First-principles data

Within Boltzmann equation in r2SCAN+U, with Mg's mass set to 300, the magnesium molybdenum oxide MgMo2O4 [#227] (temperature: 300, grain: 50, mass of: Mg, mass: 300.0) (remark: without scattering by spins) is found to have an orientation-averaged phonon thermal conductivity at 300 K from the Boltzmann transport equation using r²SCAN+U and a modified mass for one element of 16.72 W m-1 K-1, a lattice thermal conductivity along the most conductive direction at 300 K from the Boltzmann transport equation (r2SCAN+U, atomic mass of one element changed) of 16.72 W m-1 K-1, a lowest directional κL at 300 K (r2SCAN+U, phonon BTE, one element's mass altered) of 16.72 W m-1 K-1, a ratio of κph in the most conductive direction to that in the least conductive at 300 K with one element assigned a different mass (BTE, r2SCAN with Hubbard U) of 1.00, an average κL without isotope scattering at 300 K (r2SCAN+U BTE, one element's mass changed) of 18.63 W m-1 K-1 and a lattice thermal conductivity along the a axis at 300 K from the Boltzmann transport equation using r²SCAN+U, with the mass of one element altered of 16.72 W m-1 K-1.